{"compound": "HfTi2Sb", "space_group": "Cmcm, orthorhombic", "method": "DFT-r2SCAN", "total magnetic moment [μB per formula unit]": 0.00}
{"compound": "Zn4TeO7", "space_group": "F-43m, cubic", "method": "DFT-r2SCAN", "total magnetic moment [μB per formula unit]": 0.00}
{"compound": "spinel CdSc2Se4", "method": "DFT-HSE06", "total magnetic moment [μB per formula unit]": 0.00}
{"compound": "BaZn(CO3)2", "space_group": "R-3c, rhombohedral", "method": "DFT-HSE06", "total magnetic moment [μB per formula unit]": 0.00}
{"compound": "ZnGa2As2", "space_group": "R3m, rhombohedral", "method": "r2SCAN+rVV10", "total magnetic moment [μB per formula unit]": 0.00}
{"compound": "Ni3Pd5", "space_group": "P4/mmm, tetragonal", "method": "DFT-r2SCAN", "total magnetic moment [μB per formula unit]": 4.43}
{"compound": "Th2Ti4H9", "space_group": "R3, rhombohedral", "method": "DFT-r2SCAN", "total magnetic moment [μB per formula unit]": 0.00}
{"compound": "GeSiS4", "space_group": "I-4", "method": "DFT-HSE06", "total magnetic moment [μB per formula unit]": 0.00}
{"compound": "RbVN2", "space_group": "C2/c, monoclinic", "method": "r2SCAN+rVV10", "total magnetic moment [μB per formula unit]": 0.00}
{"compound": "Cu2Sb-type MnAlGe", "space_group": "P4/nmm", "method": "DFT-r2SCAN", "total magnetic moment [μB per formula unit]": 2.21}
{"compound": "MnFe2Al2In", "space_group": "I4/mmm", "method": "HSE12", "remark": "doubtful: the cell isn't fully relaxed; another spin order may be lower", "total magnetic moment [μB per formula unit]": 9.09}
{"compound": "Ni5Zn3Ge2", "space_group": "R-3m", "method": "DFT-r2SCAN", "total magnetic moment [μB per formula unit]": 0.00}
{"compound": "TiTaO4", "space_group": "P2/c, monoclinic", "method": "DFT (LDA)", "total magnetic moment [μB per formula unit]": 0.86}
{"compound": "TmFe4Si2", "space_group": "P42/mnm, tetragonal", "method": "DFT-PBEsol", "remark": "another spin order may be lower", "total magnetic moment [μB per formula unit]": 5.21}
{"compound": "LiNb2O5", "space_group": "P21/c, monoclinic", "method": "r2SCANh", "total magnetic moment [μB per formula unit]": 0.00}
{"compound": "La3SiTe2", "space_group": "I4/mmm, tetragonal", "method": "r2SCAN+rVV10", "total magnetic moment [μB per formula unit]": 0.00}